Formula, Space group, Case, measured, Theory, Remark, Result
VHfCe2N5, "Cmc2_1, orthorhombic", -, -, HSE06, -, computed band gap 0.00 eV
AgLaO2, "R-3m, rhombohedral", -, -, r2SCAN, -, energy above the convex hull 23 meV/atom; cohesive energy of the solid 5.49 eV/atom; ρ 5.95 g cm⁻³
In4Pt4Pd5, "I4/m, tetragonal", -, -, r2SCAN, -, ε2^inter(0.5 eV) 77; ε2^inter(0.75 eV) 47; ε2^inter(1 eV) 33; ε2^inter(1.25 eV) 28; ε2^inter(1.5 eV) 23; ε2^inter(2 eV) 15
Ba2Pd3Sn4Bi, P-4m2, -, -, r2SCAN, -, ε2^inter(0.5 eV) 65; ε2^inter(0.75 eV) 42; ε2^inter(1 eV) 35; ε2^inter(1.25 eV) 24; ε2^inter(1.5 eV) 20; ε2^inter(2 eV) 14
Sn3MnTe4, "Cmmm, orthorhombic", -, -, r2SCAN+rVV10, -, elastic constant C11 87.4 GPa; elastic constant C12 9.6 GPa; elastic constant C13 49.0 GPa; elastic constant C22 126 GPa; elastic constant C23 12.2 GPa; elastic constant C33 85.7 GPa
Sn2ZnSr8, "C2/m, monoclinic", -, -, r2SCAN, -, occupation n_3d per Zn atom 10; normalized first moment of the occupied Zn 3d projected density of states about EF -7.03 eV; occupation n_5s per Sn atom 1.8; normalized first moment of the occupied Sn 5s projected density of states about EF -7.13 eV; occupation n_5p per Sn atom 4.4; normalized first moment of the occupied Sn 5p projected density of states about EF -1.70 eV
NaSrHg, Pnma, -, -, r2SCAN+rVV10, -, formation energy per atom -0.34 eV/atom
NbTiAs, "Pnma, orthorhombic", -, -, r2SCAN, -, "Allen-Dynes logarithmic average frequency ωln calculated with the r2SCAN functional 22.5 meV; λL (clean limit, r2SCAN) 74 nm; clean-limit coherence length (r2SCAN) 2826 nm; r2SCAN product λ⟨ω²⟩ of EPC constant and mean square phonon frequency 213 meV²"
Os on AlGaN2(000-1), -, -, -, r2SCAN with HSE06 band edges, this method failed its lab check, electron Schottky barrier 2.20 eV; hole Schottky barrier 1.99 eV
C10H12O3, "P2_1, monoclinic", -, -, r2SCAN+rVV10, -, shear modulus 6.1 GPa; elastic modulus (E) 16.4 GPa; lateral contraction ratio ν 0.33; ρ 1.43 g cm⁻³; bulk modulus under hydrostatic loading 13.6 GPa; universal elastic anisotropy index 2.7
CeSrRb2Br8, "P2/m, monoclinic", -, -, r2SCAN+rVV10 shifted to the HSE06 gap, -, computed absorption onset energy minus bandgap 0.15 eV; photon energy hν at the 10 per micron onset of direct absorption 2.28 eV; direct absorption coefficient at 589 nm 2.5 per μm; ideal solar cell efficiency for a 0.5 μm thick absorber with direct absorption only 19.6 %
OsScNaH6, "F-43m, cubic", -, -, DD-RSH-CAM, -, computed minimum direct band gap 4.805 eV
Dy3Ru2Ge3, Cmcm, -, -, r2SCAN, -, occupation n_5d per Dy atom 2.1; normalized first moment of the occupied Dy 5d projected density of states about EF -2.27 eV; occupation n_4d per Ru atom 7.4; normalized first moment of the occupied Ru 4d projected density of states about EF -2.18 eV; occupation n_4s per Ge atom 1.3; normalized first moment of the occupied Ge 4s projected density of states about EF -8.92 eV
In2WOF5, "I4mm, tetragonal", under 6 GPa, -, optPBE-vdW, -, N(E) within ~0.2 eV of EF 0.606 states/eV per atom
Cs2GeTeS2, C2/m, -, -, r2SCAN+rVV10, -, hole mass along the b-axis 0.57 mₑ; effective hole mass along a direction tilted 6° from the c axis 1.4 mₑ; hole effective mass at 6° from the a* axis 3.1 mₑ
A-type yttria, "P-3m1, trigonal", -, Y2O3 (Ia-3): band gap 5.6 eV (approximate value), GAM, -, computed minimum direct band gap 4.343 eV
BeB2C2, "P-3m1, trigonal", -, -, HSE06, -, computed band gap 2.29 eV
Eu2B5O9Cl, Pnn2, -, -, HSE06, -, computed band gap 3.35 eV
V2ZnO2F8, "P-1, triclinic", mobile holes (h⁺), -, r2SCAN+SOC, "The holes are so heavy that they may hop rather than move in bands, which the calculation assumes", Seebeck coefficient at 600 K and a carrier concentration of 1e+18 cm⁻³ 829 uV/K; Seebeck coefficient at 600 K and a carrier concentration of 1e+19 cm⁻³ 631 uV/K; Seebeck coefficient at 600 K and a carrier concentration of 1e+20 cm⁻³ 432 uV/K; Seebeck coefficient at 600 K and a carrier concentration of 1e+21 cm⁻³ 235 uV/K
Mo2NF3, "Amm2, orthorhombic", (010) surface plane, -, r2SCAN+U, -, surface energy 0.31 J m⁻²
MoSrKF6, "P-31c, trigonal", -, -, r2SCAN+U, -, energy above the convex hull 54 meV/atom; ρ 3.45 g cm⁻³
GaSc2P, "Cmcm, orthorhombic", -, -, r2SCAN, -, mean atoms-in-molecules (AIM) basin volume for Sc 11.6 Å³; mean atoms-in-molecules (AIM) basin volume for Ga 25.6 Å³; mean atoms-in-molecules (AIM) basin volume for P 29.1 Å³
Zn2Cr4CN, "P-3m1, trigonal", -, -, r2SCAN, -, bulk modulus B0 136 GPa
MgB4 (magnesium tetraboride), "Pnma, orthorhombic", biaxially strained by -1.2% in the (100) plane, -, SCAN+rVV10, -, effective mass of electrons 0.45 mₑ
chalcopyrite silver gallium telluride, -, -, -, r2SCAN+rVV10, -, elastic constant C11 65.6 GPa; elastic constant C12 41.4 GPa; elastic constant C13 42.5 GPa; elastic constant C33 60.9 GPa; elastic constant C44 23.7 GPa; elastic constant C66 24.7 GPa
InLiK2P2, "Ibam, orthorhombic", -, -, r2SCAN+rVV10, -, me*[100] 0.39 mₑ; electron mass parallel to the c-axis 0.48 mₑ; me* along b 0.59 mₑ
ZnAl2, P-3m1, -, -, r2SCAN, -, zz component of the Zn electric-field-gradient tensor in its principal axis system -1.73 ×10²¹ V/m²; EFG asymmetry parameter η at the Zn site 0.00; size of the Zn NMR quadrupolar coupling CQ 5.12 MHz; frequency of the uppermost Zn NQR line 1.54 MHz; zz component of the Al electric-field-gradient tensor in its principal axis system 0.29 ×10²¹ V/m²; EFG asymmetry parameter η at the Al site 0.00
Bi2Sn2Zn2PAs, "P1, triclinic", -, -, PET-MAD-S 1.6 (machine-learned potential), -, volume per atom 28.8 Å³ per atom
Ga3B3As4Sb2, "P3m1, trigonal", biaxially strained by -1.2% in the (0001) plane, -, r2SCAN, -, strain energy per atom 3.530 meV/atom; average of the two in-plane principal stresses (tension taken as positive) -2.410 GPa
Sr2BiFeO6, P21/c, -, -, r2SCAN+U, -, maximum phonon wavenumber 663 1/cm; average phonon frequency ⟨ω⟩ 284 1/cm; first-moment Debye temperature 545 K; maximum phonon gap width Δω_max 43 1/cm; ZPVE 52.8 meV/atom; isochoric specific heat capacity (298 K) 0.389 J/(g K)
In4RhLa, "Cmcm, orthorhombic", -, -, r2SCAN, -, volume per atom 23.8 Å³ per atom
WTa2, "C2/m, monoclinic", -, -, r2SCAN, -, formation energy per atom -0.06 eV/atom